gallium(III) nitride (GaN) (Fm-3c) was studied in HSE06, on the structure from r²SCAN, where its high-frequency dielectric constant (HSE06) equals 3.71. Measurements on GaN (P63mc) find an electronic permittivity of 5.3.